* CrZn$_{3}$N$_{4}$ (Pmn2$_{1}$): DFT-r2SCAN single-crystal elastic constant C11 260 GPa, single-crystal elastic constant C12 128 GPa, single-crystal elastic constant C13 111 GPa, single-crystal elastic constant C22 262 GPa, single-crystal elastic constant C23 109 GPa, single-crystal elastic constant C33 309 GPa
* Sc2ZrAgN (P4/mmm): DFT-r2SCAN single-crystal elastic constant C11 220 GPa, single-crystal elastic constant C12 83.2 GPa, single-crystal elastic constant C13 67.8 GPa, single-crystal elastic constant C33 281 GPa, single-crystal elastic constant C44 76.8 GPa, single-crystal elastic constant C66 66.7 GPa
* C3H12Ga2N2Se7 (P21): r2SCAN+rVV10 single-crystal elastic constant C46 1.4 GPa
* Sc6AsP3S2 (C2/m): DFT-r2SCAN single-crystal elastic constant C44 93.6 GPa, single-crystal elastic constant C55 64.0 GPa, single-crystal elastic constant C66 60.3 GPa, single-crystal elastic constant C15 15.7 GPa, single-crystal elastic constant C25 -8.1 GPa, single-crystal elastic constant C35 -6.2 GPa
* Y$_{3}$O$_{4}$Cl (Cmcm): DFT-r2SCAN single-crystal elastic constant C11 171 GPa, single-crystal elastic constant C12 69.4 GPa, single-crystal elastic constant C13 67.0 GPa, single-crystal elastic constant C22 197 GPa, single-crystal elastic constant C23 79.9 GPa, single-crystal elastic constant C33 207 GPa
* CuNiS$_{2}$O$_{8}$ (P2$_{1}$/c): r2SCAN+U single-crystal elastic constant C44 53.3 GPa, single-crystal elastic constant C55 52.0 GPa, single-crystal elastic constant C66 52.2 GPa, single-crystal elastic constant C15 -20.8 GPa, single-crystal elastic constant C25 -4.8 GPa, single-crystal elastic constant C35 -22.6 GPa
* AsTe$_{3}$ (Cmmm): r2SCAN+rVV10 single-crystal elastic constant C11 122 GPa, single-crystal elastic constant C12 35.5 GPa, single-crystal elastic constant C13 32.3 GPa, single-crystal elastic constant C22 89.0 GPa, single-crystal elastic constant C23 72.5 GPa, single-crystal elastic constant C33 80.1 GPa
* Y<sub>2</sub>MgVO<sub>6</sub> (P2<sub>1</sub>/c, no. 14): r2SCAN+U single-crystal elastic constant C44 120 GPa, single-crystal elastic constant C55 84.7 GPa, single-crystal elastic constant C66 87.4 GPa, single-crystal elastic constant C15 -16.3 GPa, single-crystal elastic constant C25 -4.2 GPa, single-crystal elastic constant C35 1.2 GPa
* Pt$_{2}$CuAg$_{2}$O$_{6}$ (C2/m): DFT-r2SCAN single-crystal elastic constant C44 0.2 GPa, single-crystal elastic constant C55 7.4 GPa, single-crystal elastic constant C66 29.5 GPa, single-crystal elastic constant C15 -1.9 GPa, single-crystal elastic constant C25 3.1 GPa, single-crystal elastic constant C35 2.0 GPa
* perovskite TiCdO$_{3}$ (Pnma): DFT-r2SCAN single-crystal elastic constant C44 92.5 GPa, single-crystal elastic constant C55 104 GPa, single-crystal elastic constant C66 97.0 GPa
* SrIn2SnO6 (R-3): DFT-r2SCAN single-crystal elastic constant C15 8.0 GPa
* Nb6Co16Si7 (Fm-3m): DFT-r2SCAN single-crystal elastic constant C11 411 GPa, single-crystal elastic constant C12 139 GPa, single-crystal elastic constant C44 132 GPa
* TiHfCa$_{2}$As$_{4}$ (P2/m): DFT-r2SCAN single-crystal elastic constant C46 20.9 GPa
* Au$_{4}$Ca$_{3}$P$_{2}$ (C2/m): DFT-r2SCAN single-crystal elastic constant C11 107 GPa, single-crystal elastic constant C12 61.7 GPa, single-crystal elastic constant C13 53.6 GPa, single-crystal elastic constant C22 169 GPa, single-crystal elastic constant C23 62.8 GPa, single-crystal elastic constant C33 108 GPa
* SnGaCa$_{4}$N$_{2}$ (Amm2): DFT-r2SCAN single-crystal elastic constant C44 28.3 GPa, single-crystal elastic constant C55 48.7 GPa, single-crystal elastic constant C66 35.6 GPa
* RhBi2 (P-1): r2SCAN+rVV10 single-crystal elastic constant C44 36.2 GPa, single-crystal elastic constant C55 15.0 GPa, single-crystal elastic constant C66 17.1 GPa, single-crystal elastic constant C14 5.0 GPa, single-crystal elastic constant C15 -0.7 GPa, single-crystal elastic constant C16 1.9 GPa
* C$_{7}$H$_{10}$FN$_{3}$O$_{3}$S (P$\bar{1}$): r2SCAN+rVV10 single-crystal elastic constant C11 26.3 GPa, single-crystal elastic constant C12 21.4 GPa, single-crystal elastic constant C13 6.2 GPa, single-crystal elastic constant C22 38.4 GPa, single-crystal elastic constant C23 7.6 GPa, single-crystal elastic constant C33 19.9 GPa
* Ac$_{2}$SiCl$_{2}$ (P$\bar{3}$m1): r2SCAN+rVV10 single-crystal elastic constant C11 87.7 GPa, single-crystal elastic constant C12 37.5 GPa, single-crystal elastic constant C13 38.7 GPa, single-crystal elastic constant C33 60.2 GPa, single-crystal elastic constant C44 36.0 GPa, single-crystal elastic constant C14 -2.0 GPa
* IrBiO$_{4}$ (C2/c): DFT-r2SCAN single-crystal elastic constant C11 271 GPa, single-crystal elastic constant C12 80.3 GPa, single-crystal elastic constant C13 46.0 GPa, single-crystal elastic constant C22 206 GPa, single-crystal elastic constant C23 98.6 GPa, single-crystal elastic constant C33 155 GPa
* Al$_{4}$PtIrSr$_{2}$ (Amm2): DFT-r2SCAN single-crystal elastic constant C11 127 GPa, single-crystal elastic constant C12 61.0 GPa, single-crystal elastic constant C13 36.4 GPa, single-crystal elastic constant C22 163 GPa, single-crystal elastic constant C23 21.2 GPa, single-crystal elastic constant C33 87.9 GPa
* Ir$_{2}$NbTiLa (I$\bar{4}$m2): DFT-r2SCAN single-crystal elastic constant C11 238 GPa, single-crystal elastic constant C12 114 GPa, single-crystal elastic constant C13 116 GPa, single-crystal elastic constant C33 202 GPa, single-crystal elastic constant C44 34.0 GPa, single-crystal elastic constant C66 64.5 GPa
* Sr$_{2}$Se$_{3}$ (C2/c): r2SCAN+rVV10 single-crystal elastic constant C46 -4.0 GPa
* C$_{6}$H$_{10}$O (P2$_{1}$2$_{1}$2$_{1}$): r2SCAN+rVV10 single-crystal elastic constant C11 19.7 GPa, single-crystal elastic constant C12 5.3 GPa, single-crystal elastic constant C13 5.8 GPa, single-crystal elastic constant C22 19.8 GPa, single-crystal elastic constant C23 11.2 GPa, single-crystal elastic constant C33 17.0 GPa
* PtY$_{8}$Se$_{4}$S$_{3}$ (R$\bar{3}$m): DFT-r2SCAN single-crystal elastic constant C11 139 GPa, single-crystal elastic constant C12 43.7 GPa, single-crystal elastic constant C13 56.5 GPa, single-crystal elastic constant C33 127 GPa, single-crystal elastic constant C44 62.2 GPa, single-crystal elastic constant C14 -22.0 GPa
* Sr$_{4}$OBr$_{6}$ (P6$_{3}$mc): r2SCAN+rVV10 and r2SCAN single-crystal elastic constant C11 60.1 GPa, single-crystal elastic constant C12 27.5 GPa, single-crystal elastic constant C13 23.5 GPa, single-crystal elastic constant C33 54.8 GPa, single-crystal elastic constant C44 14.1 GPa
* Cu$_{2}$MgLaGe$_{2}$ (P$\bar{3}$m1): DFT-r2SCAN single-crystal elastic constant C11 189 GPa, single-crystal elastic constant C12 57.0 GPa, single-crystal elastic constant C13 47.7 GPa, single-crystal elastic constant C33 135 GPa, single-crystal elastic constant C44 51.1 GPa, single-crystal elastic constant C14 19.9 GPa
* K$_{4}$P$_{3}$ (Cmcm): r2SCAN+rVV10 single-crystal elastic constant C11 43.3 GPa, single-crystal elastic constant C12 18.3 GPa, single-crystal elastic constant C13 13.5 GPa, single-crystal elastic constant C22 33.6 GPa, single-crystal elastic constant C23 8.0 GPa, single-crystal elastic constant C33 38.6 GPa
* Cr$_{2}$BiTlO$_{8}$ (P$\bar{3}$): DFT-r2SCAN single-crystal elastic constant C11 27.3 GPa, single-crystal elastic constant C12 0.1 GPa, single-crystal elastic constant C13 13.5 GPa, single-crystal elastic constant C33 33.6 GPa, single-crystal elastic constant C44 15.3 GPa, single-crystal elastic constant C14 2.9 GPa
* Bi$_{4}$Pt$_{3}$Te$_{2}$ (P31m): r2SCAN+rVV10 single-crystal elastic constant C11 89.6 GPa, single-crystal elastic constant C12 34.3 GPa, single-crystal elastic constant C13 41.5 GPa, single-crystal elastic constant C33 63.3 GPa, single-crystal elastic constant C44 21.1 GPa, single-crystal elastic constant C15 -10.6 GPa
* V$_{3}$BiBa$_{2}$O$_{11}$ (P2$_{1}$/c): DFT-r2SCAN single-crystal elastic constant C11 86.7 GPa, single-crystal elastic constant C12 41.4 GPa, single-crystal elastic constant C13 22.8 GPa, single-crystal elastic constant C22 138 GPa, single-crystal elastic constant C23 33.2 GPa, single-crystal elastic constant C33 110 GPa
* Na$_{2}$Co$_{2}$(C$_{2}$O$_{4}$)$_{3}$·2H$_{2}$O (P2$_{1}$/c): r2SCAN+U+rVV10 single-crystal elastic constant C44 9.3 GPa, single-crystal elastic constant C55 11.9 GPa, single-crystal elastic constant C66 16.1 GPa, single-crystal elastic constant C15 8.6 GPa, single-crystal elastic constant C25 6.9 GPa, single-crystal elastic constant C35 4.6 GPa
* In$_{3}$Ir$_{2}$Y$_{2}$ (C2/m): DFT-r2SCAN single-crystal elastic constant C44 60.9 GPa, single-crystal elastic constant C55 52.4 GPa, single-crystal elastic constant C66 37.8 GPa, single-crystal elastic constant C15 0.6 GPa, single-crystal elastic constant C25 -2.3 GPa, single-crystal elastic constant C35 19.5 GPa